Co3Pt (I4/mmm)
functional: DFT (r2SCAN)
sizes of spin moments (with spin-orbit coupling, Pt): 0.37 μB
net spin moment (with spin-orbit coupling): 6.22 μB per formula unit